First-principles data

Within r2SCAN and r2SCAN+rVV10, Mg₂TeSe in Cm, no. 8 is found to have a largest electro-optic tensor element rij of 0.75 pm/V, a maximum electro-optic figure of merit n³r of 7.58 pm/V and a largest electro-optic n³r normalised to the permittivity along the field of 1.07 pm/V.
AgGaTeSe in I2₁2₁2₁, no. 24 was studied in r2SCAN and r2SCAN+rVV10, where its largest electro-optic tensor element rij equals 5.58 pm/V, its maximum electro-optic figure of merit n³r equals 146 pm/V and its largest electro-optic n³r normalised to the permittivity along the field equals 12.8 pm/V.